First-principles data

We ran SevenNet-l3i5 (machine-learned potential) on Ge₂O (space group P3̄m1) (remark: doubtful: it relaxed to a cell whose proportions differ from the given one's by over 8%) and found that its frequency of the lowest Γ-point optical mode (negative values denote imaginary frequencies) is -297.9 cm-1. When the Ta-Co-Al compound TaCo₆Al (space group P4/mmm) is calculated with PBEsol, the magnetic moment is 0.61 Bohr magnetons per atom.